Calculated properties

Formula; Symmetry; System; Functional; Remark; Result
Hf2Zr2C3; C2/m; -; r2SCAN; -; volume 14.6 Å³/atom
BaSi6N8; Imm2; negative charge carriers (e⁻); r²SCAN + spin-orbit coupling; -; "Seebeck coefficient at 600 K (doping 1e+18 per cm³) -660 μV/K; Seebeck coefficient at 600 K (doping 1e+19 per cm³) -462 μV/K; Seebeck coefficient at 600 K (doping 1e+20 per cm³) -266 μV/K; Seebeck coefficient at 600 K (doping 1e+21 per cm³) -92 μV/K"
Al2BaGeS6; P1; -; r2SCAN; -; "elastic constant (C44) 21.2 GPa; elastic constant (C55) 12.1 GPa; elastic constant (C66) 18.6 GPa; elastic constant (C14) 4.6 GPa; elastic constant (C15) -0.9 GPa; elastic constant (C16) 5.4 GPa"
HZO (HfZrO4); Pc; pair made of an Al-on-Hf substitution and a La-on-Hf substitution, an ordered alloy; HSE06; "the host may rearrange around Al_Hf–La_Hf(+2); the host may rearrange around Al_Hf(+1); the host may rearrange around La_Hf(+1)"; binding energy (positive if they attract) (Al_Hf(+1) + La_Hf(+1) → Al_Hf–La_Hf(+2)) 1.35 eV
Ga2InPdSc4; R-3m; -; r2SCAN; -; "electrons per atom (filled shells, In 5p) 2.4; band centre from the Fermi level (filled shells, In 5p) -2.91 eV; electrons per atom (filled shells, Ga 4s) 1.3; band centre from the Fermi level (filled shells, Ga 4s) -6.66 eV; electrons per atom (filled shells, Ga 4p) 2.6; band centre from the Fermi level (filled shells, Ga 4p) -2.53 eV"
Ga4Ru3Co; Im-3m; -; r2SCAN; -; "shear modulus 101 GPa; Young's modulus 259 GPa"
La3Pd2Au9; Immm; -; r2SCAN; -; "field gradient Vzz (Pd) 4.91 ×10²¹ V/m²; field gradient's asymmetry (Pd) 0.89; quadrupole coupling size (Pd) 78.4 MHz; highest NQR line (Pd) 21.1 MHz"
Zn4K2Cs2Sb3P; Cm; +2.4% uniaxial strain along [001]; r2SCAN; -; "energy relative to the unstrained cell 4.128 meV/atom; uniaxial stress, positive in tension 1.756 GPa"
BaWO2F4; P2/c; -; r2SCAN; -; distance to the next valence band 0.00 eV
La3FeBi; P63/mmc; -; r²SCAN+rVV10; -; volume 28.5 Å³/atom
Ne; P63/mmc; -; rVV10; doubtful: two programs disagree under rVV10; volume 16.7 Å³/atom
Ag2AuIn; P4/mmm; on the lattice of Ni2AuIn; rSCAN; -; "density of states within about 0.2 eV of the Fermi level 0.232 states/eV per atom; mean Fermi velocity 13.70 10⁵ m/s"